Q: What does GGA-PBE give for NaSbSe2 (C2/c)?
A: The cell volume is 447.0 Å³ and the number of formula units Z is 4.

Q: What does WC give for WNbCN (P-6m2, No. 187)?
A: The cell volume is 48.89 Å³ and the number of formula units Z is 1.

Task: estimate the optB88-vdW result for Ge2BiSbS5 (R3m, No. 160).
Answer: cell volume (hexagonal axes) 663.3 Å³ and number of atoms in the cell 27

Task: estimate the optB88-vdW result for chalcopyrite MgSiP2 (I-42d).
Answer: cell volume (Z = 4) 337.5 Å³ and volume per atom 21.10 Å³

Task: estimate the GGA-PBEsol result for Sn2HgSeTe2 (I4/mmm, No. 139).
Answer: cell volume 339.9 Å³ and number of formula units Z 2

Q: What does r²SCAN give for ThMnCoSi2 (I4/mmm, No. 139)?
A: The cell volume is 335.6 Å³, the number of formula units Z is 4 and the volume per atom is 16.78 Å³.

Task: estimate the r²SCAN result for Hf2TiC3 (P-3m1, No. 164).
Answer: cell volume 70.38 Å³, number of atoms in the cell 6 and volume per atom 11.73 Å³

Q: What does GGA-PBEsol give for Nb6VPt (Pm-3, No. 200)?
A: The cell volume is 134.7 Å³ and the number of atoms in the cell is 8.